Computed values

| Crystal | Symmetry | Case | Method | Remark | Result |
|---|---|---|---|---|---|
| ZnSeO4 | Cmcm | holes | r2SCAN with spin–orbit coupling | - | (S²σ/τ)_max at T = 300 K 12 ×10¹⁰ W/(m K² s); (S²σ/τ)_max at T = 600 K 30 ×10¹⁰ W/(m K² s); (S²σ/τ)_max at T = 900 K 42 ×10¹⁰ W/(m K² s) |
| Mo2CuBiO8 | P1 | electron transport | r2SCAN with spin–orbit coupling | The undoped crystal's own electrons and holes change the coefficient by 10 μV/K or more up to 10¹⁸ per cm³ at 600 K and up to 10¹⁹ at 900 K, and the second set's often at heavier doping and lower temperature too. Those values hang on the gap, and on giving electrons and holes the same relaxation time. r2SCAN usually makes a gap too narrow. HSE06 gives these bands a gap of 1.65 eV | (S²σ/τ)_max at T = 300 K 22 ×10¹⁰ W/(m K² s); (S²σ/τ)_max at T = 600 K 36 ×10¹⁰ W/(m K² s); (S²σ/τ)_max at T = 900 K 36 ×10¹⁰ W/(m K² s) |
| K2Cd(SeO3)2 | R-3m | electrons | HSE06 with spin–orbit coupling | - | peak thermoelectric power factor per relaxation time at 300 K for a thermopower magnitude of 100 μV/K or more 3.5 ×10¹⁰ W/(m K² s) |
| Ga4Y2Sr6O15 | C2 | mobile holes (h⁺) | r2SCAN with spin–orbit coupling | The holes are so heavy that they may hop rather than move in bands, which the calculation assumes | (S²σ/τ)_max at T = 300 K 4.6 ×10¹⁰ W/(m K² s) |
| Na2AlO4H4Cl | P4/nmm | electron transport | HSE06 with spin–orbit coupling | - | (S²σ/τ)_max at T = 300 K 2.8 ×10¹⁰ W/(m K² s); (S²σ/τ)_max at T = 600 K 7.9 ×10¹⁰ W/(m K² s); (S²σ/τ)_max at T = 900 K 14 ×10¹⁰ W/(m K² s) |
| BaTi(AsO4)2 | C2/m | electrons | HSE06 with spin–orbit coupling | - | (S²σ/τ)_max at T = 300 K 7.2 ×10¹⁰ W/(m K² s); (S²σ/τ)_max at T = 600 K 13 ×10¹⁰ W/(m K² s); (S²σ/τ)_max at T = 900 K 18 ×10¹⁰ W/(m K² s) |
| Zn3CdSe4 | P-43m | mobile holes (h⁺) | r2SCAN with spin–orbit coupling | - | peak thermoelectric power factor per relaxation time at 600 K for a thermopower magnitude of 100 μV/K or more 26 ×10¹⁰ W/(m K² s) |
| CaCu2F8 | I422 | electrons | HSE06 with spin–orbit coupling | - | (S²σ/τ)_max at T = 300 K 15 ×10¹⁰ W/(m K² s); (S²σ/τ)_max at T = 600 K 20 ×10¹⁰ W/(m K² s); (S²σ/τ)_max at T = 900 K 18 ×10¹⁰ W/(m K² s) |
| La2O4 | C2/m | electron transport | r2SCAN with spin–orbit coupling | - | (S²σ/τ)_max at T = 300 K 13 ×10¹⁰ W/(m K² s); (S²σ/τ)_max at T = 600 K 35 ×10¹⁰ W/(m K² s); (S²σ/τ)_max at T = 900 K 54 ×10¹⁰ W/(m K² s) |
| InGeTaO6 | P-31c | mobile holes (h⁺) | HSE06 with spin–orbit coupling | - | (S²σ/τ)_max at T = 300 K 25 ×10¹⁰ W/(m K² s); (S²σ/τ)_max at T = 600 K 34 ×10¹⁰ W/(m K² s) |
| CuAu-ordered Ga2SbAs | - | mobile holes (h⁺) | r2SCAN with spin–orbit coupling | The undoped crystal's own electrons and holes change the coefficient by 10 μV/K or more up to 10¹⁹ per cm³ at 600 K and up to 10¹⁹ at 900 K, and the second set's often at heavier doping and lower temperature too. Those values, of which some even have their sign reversed, hang on the gap, and on giving electrons and holes the same relaxation time. r2SCAN usually makes a gap too narrow. HSE06 gives these bands a gap of 0.47 eV | (S²σ/τ)_max at T = 300 K 4.9 ×10¹⁰ W/(m K² s); (S²σ/τ)_max at T = 600 K 19 ×10¹⁰ W/(m K² s); (S²σ/τ)_max at T = 900 K 41 ×10¹⁰ W/(m K² s) |
| ScYBa3S6 | R-3c | mobile holes (h⁺) | HSE06 with spin–orbit coupling | - | (S²σ/τ)_max at T = 300 K 12 ×10¹⁰ W/(m K² s); (S²σ/τ)_max at T = 600 K 23 ×10¹⁰ W/(m K² s); (S²σ/τ)_max at T = 900 K 30 ×10¹⁰ W/(m K² s) |
| AlGaZnTeSe3 | P1 | electron transport | r2SCAN with spin–orbit coupling | - | (S²σ/τ)_max at T = 300 K 7.1 ×10¹⁰ W/(m K² s); (S²σ/τ)_max at T = 600 K 24 ×10¹⁰ W/(m K² s); (S²σ/τ)_max at T = 900 K 45 ×10¹⁰ W/(m K² s) |
| HgCu2SiSe4 | I-42m | electron transport | HSE06 with spin–orbit coupling | - | (S²σ/τ)_max at T = 300 K 2.9 ×10¹⁰ W/(m K² s); (S²σ/τ)_max at T = 600 K 10 ×10¹⁰ W/(m K² s); (S²σ/τ)_max at T = 900 K 21 ×10¹⁰ W/(m K² s) |
| SnAlAgTe4 | I-4 | mobile holes (h⁺) | r2SCAN with spin–orbit coupling | The undoped crystal's own electrons and holes change the coefficient by 10 μV/K or more up to 10¹⁹ per cm³ at 900 K, and the second set's often at heavier doping and lower temperature too. Those values hang on the gap, and on giving electrons and holes the same relaxation time. r2SCAN usually makes a gap too narrow. HSE06 gives these bands a gap of 0.96 eV | (S²σ/τ)_max at T = 300 K 7.5 ×10¹⁰ W/(m K² s); (S²σ/τ)_max at T = 600 K 22 ×10¹⁰ W/(m K² s); (S²σ/τ)_max at T = 900 K 35 ×10¹⁰ W/(m K² s) |
| SnZnSbP | Cc | electron transport | r2SCAN with spin–orbit coupling | The undoped crystal's own electrons and holes change the coefficient by 10 μV/K or more up to 10¹⁸ per cm³ at 900 K, and the second set's often at heavier doping and lower temperature too. Those values hang on the gap, and on giving electrons and holes the same relaxation time. r2SCAN usually makes a gap too narrow. HSE06 gives these bands a gap of 0.91 eV | peak thermoelectric power factor per relaxation time at 300 K for a thermopower magnitude of 100 μV/K or more 7.1 ×10¹⁰ W/(m K² s); peak thermoelectric power factor per relaxation time at 600 K for a thermopower magnitude of 100 μV/K or more 50 ×10¹⁰ W/(m K² s) |
| BaCa2MgSi2O8 | P-3m1 | electrons | HSE06 with spin–orbit coupling | - | (S²σ/τ)_max at T = 300 K 2.7 ×10¹⁰ W/(m K² s); (S²σ/τ)_max at T = 600 K 8.8 ×10¹⁰ W/(m K² s); (S²σ/τ)_max at T = 900 K 17 ×10¹⁰ W/(m K² s) |
| LiN3·H2O | P63/mcm | holes | HSE06 with spin–orbit coupling | - | (S²σ/τ)_max at T = 300 K 5.8 ×10¹⁰ W/(m K² s); (S²σ/τ)_max at T = 600 K 11 ×10¹⁰ W/(m K² s); (S²σ/τ)_max at T = 900 K 15 ×10¹⁰ W/(m K² s) |
| SrB2C2 | I4/mcm | mobile holes (h⁺) | r2SCAN with spin–orbit coupling | The undoped crystal's own electrons and holes change the coefficient by 10 μV/K or more up to 10¹⁸ per cm³ at 600 K and up to 10¹⁹ at 900 K, and the second set's often at heavier doping and lower temperature too. Those values hang on the gap, and on giving electrons and holes the same relaxation time. r2SCAN usually makes a gap too narrow. HSE06 gives these bands a gap of 0.85 eV | peak thermoelectric power factor per relaxation time at 300 K for a thermopower magnitude of 100 μV/K or more 19 ×10¹⁰ W/(m K² s) |
| LaP2 | Cc | electrons | HSE06 with spin–orbit coupling | - | (S²σ/τ)_max at T = 300 K 3.4 ×10¹⁰ W/(m K² s); (S²σ/τ)_max at T = 600 K 10 ×10¹⁰ W/(m K² s); (S²σ/τ)_max at T = 900 K 17 ×10¹⁰ W/(m K² s) |
| MgBa2Si2O7 | C2/c | mobile holes (h⁺) | r2SCAN with spin–orbit coupling | - | (S²σ/τ)_max at T = 300 K 7.6 ×10¹⁰ W/(m K² s); (S²σ/τ)_max at T = 600 K 11 ×10¹⁰ W/(m K² s); (S²σ/τ)_max at T = 900 K 11 ×10¹⁰ W/(m K² s) |
| ZrP2O7 | Pnnm | electrons | r2SCAN with spin–orbit coupling | - | peak thermoelectric power factor per relaxation time at 300 K for a thermopower magnitude of 100 μV/K or more 3.8 ×10¹⁰ W/(m K² s) |
| SmN | Fm-3m | holes | HSE06 | - | (S²σ/τ)_max at T = 300 K 24 ×10¹⁰ W/(m K² s); (S²σ/τ)_max at T = 600 K 84 ×10¹⁰ W/(m K² s); (S²σ/τ)_max at T = 900 K 160 ×10¹⁰ W/(m K² s) |
| stannite ZnCu2SiS4 | - | electron transport | r2SCAN with spin–orbit coupling | - | (S²σ/τ)_max at T = 300 K 6.3 ×10¹⁰ W/(m K² s); (S²σ/τ)_max at T = 600 K 28 ×10¹⁰ W/(m K² s); (S²σ/τ)_max at T = 900 K 63 ×10¹⁰ W/(m K² s) |